DFT results

Q: What does r²SCAN give for Ta3Mo2Si2N8 [P63/mmc]?
A: The total magnetic moment per atom is 0.0 μ_B/atom.

Q: What does HSE06 + SOC give for holes in the valence band of TaNiTe5 [Cmcm]?
A: The Seebeck coefficient α for a doping density of 1e+18/cm³ at 900 K is -4 μV K⁻¹, the Seebeck coefficient α for a doping density of 1e+19/cm³ at 900 K is -4 μV K⁻¹, the Seebeck coefficient α for a doping density of 1e+20/cm³ at 900 K is -4 μV K⁻¹ and the Seebeck coefficient α for a doping density of 1e+21/cm³ at 900 K is -5 μV K⁻¹.

Q: What does r²SCAN give for Sr6PN2F3 [C2/m]?
A: The elastic stiffness constant C44 is 8.1 GPa, the elastic stiffness constant C55 is 18.2 GPa, the elastic stiffness constant C66 is 28.4 GPa, the elastic stiffness constant C15 is -8.2 GPa, the elastic stiffness constant C25 is -14.6 GPa and the elastic stiffness constant C35 is -19.5 GPa.

Task: estimate the r²SCAN result for Ni5Zn3 [Cmmm].
Answer: ⟨V_Bader⟩(Ni) 11.5 Å^3 and ⟨V_Bader⟩(Zn) 10.9 Å^3

Task: estimate the derived from HSE06, and from the study of self-trapping (r2SCAN, with the carrier's self-interaction removed) result for thorium germanate [I41/a].
Answer: computed band gap minus the self-trapped hole level depth 4.17 eV

Q: What does r²SCAN give for the (001) surface of SrCaZn2F8 [I-4] (ending in 2 F over CaZn and, on the other side, ending in 2 F over SrZn)?
A: The avg. surface energy γ_s is 0.56 J m-2, the position of filled surface states above the valence band edge is 0.33 eV and the mean direction-averaged surface stress (tensile positive) is 0.5 N/m.

Q: What does r²SCAN give for ScMg2Pd9 [P4/mmm]?
A: The ΔE_f is -0.6 eV atom⁻¹.

Q: What does r²SCAN give for Na4(AsO4)(OH) [Pnma]?
A: The r.m.s. amplitude of vibration of sodium parallel to the a axis at 298 K is 0.135 Å, the rms displacement of Na along the b axis at 298 K is 0.130 Å, the rms displacement of Na along c at 298 K is 0.130 Å, the r.m.s. amplitude of vibration of hydrogen parallel to the a axis at 298 K is 0.197 Å, the rms displacement of H along the b axis at 298 K is 0.216 Å and the rms displacement of H along c at 298 K is 0.151 Å.